Task: estimate the r2SCAN meta-GGA result for Y on La's site next to a vacancy of La in hexagonal La2O3 (P-3m1) (remark: the host may rearrange around Y_La–v_La(-1)).
Answer: metastable (-1/-2) double acceptor level above the valence band 1.25 eV

Q: What does HSE06 hybrid DFT give for Al on Si's site next to Si on N's site in beta-Si3N4 (P63/m) (remark: Al_Si–Si_N(+4) may not be converged)?
A: The metastable (+4/+3) transition level above the valence band is 0.61 eV and the metastable (+4/+3) transition level below the conduction band is 5.16 eV.

Q: What does HSE06 hybrid DFT give for a vacancy of Ti next to interstitial H in anatase TiO2 (I41/amd) (remark: the host may rearrange around v_Ti–H_i(0))?
A: The metastable (0/-1) acceptor level above the valence band is 1.93 eV and the metastable (0/-1) acceptor level below the conduction band is 1.72 eV.

Task: estimate the HSE06 hybrid DFT result for a vacancy of Si next to interstitial H in ZrSiO4 (I41/amd) (remark: the host may rearrange around v_Si–H_i(0)).
Answer: metastable (0/-1) acceptor level above the valence band 2.96 eV and metastable (0/-1) acceptor level below the conduction band 3.50 eV

Q: What does r2SCAN meta-GGA give for a F_O-Si_Hf pair in HZO (Pc) (ordered alloy phase)?
A: The metastable (+1/0) donor level above the valence band is 4.33 eV and the metastable (0/-1) acceptor level above the valence band is 4.10 eV.

Q: What does HSE06 hybrid DFT give for the V_P defect in zinc-blende gallium(III) phosphide (F-43m) (remark: v_P can rearrange into a lower defect)?
A: The metastable (0/-1) acceptor level above the valence band is 1.00 eV, the metastable (0/-1) acceptor level below the conduction band is 1.24 eV, the metastable (-1/-2) double acceptor level above the valence band is 2.12 eV and the metastable (-1/-2) double acceptor level below the conduction band is 0.12 eV.

Q: What does HSE06 hybrid DFT give for a Zn_Al-H_i pair in alpha-aluminium oxide (R-3c)?
A: The metastable (0/-1) acceptor level above the valence band is 6.81 eV, the metastable (0/-1) acceptor level below the conduction band is 1.30 eV, the metastable (-1/-2) double acceptor level above the valence band is 5.26 eV and the metastable (-1/-2) double acceptor level below the conduction band is 2.85 eV.

Task: estimate the HSE06 hybrid DFT result for a N_O-V_Zn pair in wurtzite zinc(II) oxide (remark: N_O–v_Zn can rearrange into a lower defect).
Answer: metastable (-1/-2) double acceptor level above the valence band 1.43 eV and metastable (-1/-2) double acceptor level below the conduction band 1.10 eV

Q: What does r2SCAN meta-GGA give for B on Si's site next to interstitial H in Si2N2O (Cmc21)?
A: The metastable (0/-1) acceptor level above the valence band is 5.09 eV.

Q: What does r2SCAN meta-GGA give for As on N's site next to Be on Ga's site in wurtzite GaN (P63mc) (remark: As_N–Be_Ga can rearrange into a lower defect)?
A: The metastable (+3/+2) triple donor level above the valence band is -0.54 eV.

Task: estimate the r2SCAN meta-GGA result for a vacancy of Ge next to interstitial H in α-quartz GeO2 (P3121) (remark: v_Ge–H_i(-3) may not be converged; v_Ge–H_i can rearrange into a lower defect).
Answer: metastable (-2/-3) triple acceptor level above the valence band 3.15 eV

Task: estimate the r2SCAN meta-GGA result for a C_N-H_i pair in h-boron nitride (remark: C_N–H_i(-2) is lower with its parts further apart).
Answer: metastable (-1/-2) double acceptor level above the valence band 3.66 eV

Task: estimate the HSE06 hybrid DFT result for a Zr_Hf-V_Hf pair in m-hafnium dioxide (remark: the host may rearrange around Zr_Hf–v_Hf(-1)).
Answer: metastable (-1/-2) double acceptor level above the valence band 2.16 eV and metastable (-1/-2) double acceptor level below the conduction band 3.53 eV

Q: What does r2SCAN meta-GGA give for the H_i defect in hafnium orthosilicate (I4_1/amd)?
A: The metastable (+1/0) donor level above the valence band is 5.11 eV and the metastable (0/-1) acceptor level above the valence band is 2.61 eV.

Q: What does HSE06 hybrid DFT give for an O_i-O_i pair in c-indium sesquioxide?
A: The metastable (-1/-2) double acceptor level above the valence band is 1.95 eV and the metastable (-1/-2) double acceptor level below the conduction band is 0.65 eV.

Q: What does HSE06 hybrid DFT give for N on Te's site next to P on Te's site in ZnTe (F-43m) (remark: the host may rearrange around N_Te–P_Te(+2); a lower state of N_Te–P_Te(+1) may be missing)?
A: The metastable (+2/+1) double donor level above the valence band is 0.58 eV and the metastable (+2/+1) double donor level below the conduction band is 1.65 eV.

Task: estimate the HSE06 hybrid DFT result for a C_O-Ga_Zr pair in monoclinic zirconium oxide.
Answer: metastable (+4/+3) transition level above the valence band 1.25 eV, metastable (+4/+3) transition level below the conduction band 3.96 eV, metastable (+1/0) donor level above the valence band 3.57 eV, metastable (+1/0) donor level below the conduction band 1.64 eV, metastable (0/-1) acceptor level above the valence band 3.54 eV and metastable (0/-1) acceptor level below the conduction band 1.66 eV

Q: What does HSE06 hybrid DFT give for a V_In-V_O pair in IGZO (P2/m) (ordered alloy phase)?
A: The metastable (+1/0) donor level above the valence band is 0.40 eV and the metastable (+1/0) donor level below the conduction band is 2.58 eV.

Q: What does HSE06 hybrid DFT give for C on O's site next to Zn on Ga's site in beta-Ga2O3 (C2/m) (remark: the host may rearrange around C_O–Zn_Ga(+5); C_O–Zn_Ga(+5) may not be converged)?
A: The metastable (+5/+4) transition level above the valence band is 2.22 eV and the metastable (+5/+4) transition level below the conduction band is 1.96 eV.

Q: What does r2SCAN meta-GGA give for Zn vacancy in zinc-blende ZnS (F-43m)?
A: The metastable (0/-1) acceptor level above the valence band is 0.26 eV and the metastable (-1/-2) double acceptor level above the valence band is 0.61 eV.

Q: What does r2SCAN meta-GGA give for a N_As-O_As pair in cubic gallium(III) arsenide?
A: The metastable (+1/0) donor level above the valence band is 0.64 eV.

Task: estimate the HSE06 hybrid DFT result for a Cl_Se-V_Se pair in zinc-blende ZnSe (F-43m) (remark: the host may rearrange around Cl_Se–v_Se(+1); the host may rearrange around Cl_Se–v_Se(0)).
Answer: metastable (+1/0) donor level above the valence band 2.05 eV and metastable (+1/0) donor level below the conduction band 0.36 eV